First-principles data

Crystal  Symmetry  Theory  Remark  Result
BiCuSeO  P4/nmm  r²SCAN  -  volume of the conventional unit cell (8 atoms) 138.6 Å³
Fe6Ga2C  P4/mmm  GGA-PBEsol  -  volume of the conventional unit cell (9 atoms) 98.84 Å³; volume per atom 10.98 Å³
YTaF<sub>8</sub>  P422  r2SCAN+rVV10  -  volume of the conventional unit cell (Z = 1) 112.0 Å³
rock-salt lanthanum monosulphide  Fm-3m  PBE+D3(BJ)  -  volume of the conventional unit cell (Z = 4) 196.4 Å³; volume per atom 24.55 Å³
Al<sub>2</sub>Hf<sub>2</sub>O<sub>7</sub>  C2/m  MACE-MPA-0 (machine-learned potential)  -  volume of the conventional unit cell 280.2 Å³; number of atoms in the cell 22
BaSr<sub>2</sub>S<sub>3</sub>  P-3m1  PET-OMat-S (machine-learned potential)  -  volume of the conventional unit cell 178.4 Å³; number of atoms in the cell 6; volume per atom 29.73 Å³
Sr<sub>2</sub>LuAgF<sub>8</sub>  I4/mmm  GGA-PBEsol  -  volume of the conventional unit cell (24 atoms) 355.0 Å³
MnNi<sub>2</sub>  C2/m  SevenNet-0 (machine-learned potential)  not the ground state  volume of the conventional unit cell 138.7 Å³; number of atoms in the cell 12